Formula & Space group & Functional & Result \\
\hline
Ba$_2$RhZn & #194 & r2SCAN+rVV10 & cohesive energy 3.31 eV/atom; density 5.09 g/cm³ \\
BaTe$_2$ & #12 & r2SCAN+rVV10 & cohesive energy 3.78 eV/atom; density 5.61 g/cm³; formation energy with spin-orbit coupling -1.364 eV/atom \\
KMgPaTe$_3$ & #11 & r2SCAN+rVV10 & cohesive energy 3.92 eV/atom; density 5.35 g/cm³ \\
LaTaSi & P4/nmm & DFT (r2SCAN) & cohesive energy 6.09 eV/atom; density 8.28 g/cm³; formation energy with spin-orbit coupling -0.573 eV/atom \\